According to DFT-LDA, monoclinic AlAs4BGa2 in Cm, monoclinic has a unit cell volume of 316.4 Å³ and a number of atoms in the cell of 16.